Calculations on intermetallic CrPt (No. 51) (under biaxial strain of -2% in the (001) plane) with DFT (r2SCAN) yield a longest distance from Pt to its first shell of neighbours of 2.776 Å and a strain normal to the (001) plane of 1.369 %.